Calculated properties

1. TaRu$_6$Al$_5$ (C2/m), Au$_{Ru}$ center (next to 7 Al, 6 Ru and 1 Ta), 1 out of 18: r2SCAN unit cell dimension a 4.277 angstrom, b-axis lattice constant 12.78 angstrom, c-axis lattice parameter 6.050 angstrom, average of the 14 shortest interatomic distances from the doping site 2.828 angstrom, relative variation of the volume per atom 0.700 %